Simulation summary

* Y4RhIr (C2/c): r2SCAN unit cell volume 605.5 Å³, number of atoms in the cell 24, volume per atom 25.23 Å³
* CGePbSi (R3m): PET-OMat-S (machine-learned potential) volume of the conventional unit cell (hexagonal axes, Z = 3) 245.4 Å³
* Co2NbTi (P4/mmm): PBE unit cell volume 54.00 Å³, number of atoms in the cell 4
* Co2RuSi5Ti (P3m1): PBEsol cell volume V (9 atoms) 124.8 Å³
* fluorite-type SnO2 (Fm-3m): SevenNet-l3i5 (machine-learned potential) volume of the conventional unit cell 136.0 Å³, number of formula units Z 4
* Br2Cs2F2I2Ru (Fmmm): SevenNet-0 (machine-learned potential) (remark: doubtful: it relaxed to a cell whose proportions differ from the given one's by over 8%) unit cell volume 1284 Å³, number of atoms in the cell 36
* La2TeSeCl2 (Pmm2): rVV10 unit cell volume 210.6 Å³, number of atoms in the cell 6
* W4Cr5 (I4/mmm): r2SCAN cell volume V (18 atoms) 254.0 Å³
* OSeZr (P213): optB88-vdW unit cell volume 201.6 Å³, number of atoms in the cell 12
* Au2Cu (Cmcm): PBEsol volume of the conventional unit cell 182.9 Å³, number of atoms in the cell 12
* La3Mn2N5 (Immm): PBEsol (remark: not the ground state) unit cell volume (Z = 2) 275.7 Å³
* Hg3MgSe3Te (Amm2): HSE06 cell volume V 482.1 Å³, number of formula units Z 2
* GaLa3Zn2 (P4/mmm): PBEsol volume of the unit cell 151.4 Å³, number of atoms in the cell 6
* CeFeGe3 (I4mm): r2SCAN conventional cell volume (10 atoms) 179.6 Å³
* Al3Cu2Pt3Rh (Pmm2): MACE-MPA-0 (machine-learned potential) cell volume 149.4 Å³, number of formula units Z 1
* Cm4Po3S4 (C2/m): r2SCAN+rVV10 unit cell volume (22 atoms) 654.9 Å³
* Cs2Hg3I8 (Cm): r2SCAN+D4 cell volume 1204 Å³, number of atoms in the cell 26, volume per atom 46.31 Å³
* TiNbPtAl5 (Pmm2): r2SCAN volume of the unit cell (Z = 1) 125.0 Å³
* O3SiZn (Pnma): r2SCAN unit cell volume 165.6 Å³, number of formula units Z 4
* Hf2SSe4Te3Zr2 (Cm): vdW-DF-cx unit cell volume 626.2 Å³, number of formula units Z 2
* SrZn5 (F-43m): HISS unit cell volume (Z = 4) 466.0 Å³
* Ni2AuPb (Fm-3m): r2SCAN unit cell volume 244.3 Å³, number of formula units Z 4
* AlN4Sc3 (R-3m): LDA unit cell volume (hexagonal axes) 244.4 Å³, number of formula units Z 3, volume per atom 10.18 Å³
* Ag4Hg2I4SSe (Cm): PET-OMat-S (machine-learned potential) cell volume 810.2 Å³, number of formula units Z 2
* CdZn3S4 (P-43m): r2SCAN conventional cell volume 167.4 Å³, number of formula units Z 1
* Al4W3 (I4/mmm): PBEsol cell volume (14 atoms) 212.4 Å³
* RbK3Se2Br12 (P-4m2): PBE unit cell volume (18 atoms) 618.2 Å³
* Ag2Y (I4/mmm): PET-OMat-S (machine-learned potential) unit cell volume (6 atoms) 129.9 Å³, volume per atom 21.66 Å³
* LaSbO4 (C2/c): SevenNet-0+D3(BJ) (machine-learned potential) cell volume V (24 atoms) 336.3 Å³
* AsGa2P (P3m1): PET-OMat-S (machine-learned potential) volume of the conventional unit cell 89.24 Å³, number of formula units Z 1
* F4TbTl (P3m1): r2SCAN unit cell volume (Z = 1) 102.5 Å³, volume per atom 17.08 Å³
* Co2CsSe2 (I4/mmm): r2SCAN cell volume (Z = 2) 233.6 Å³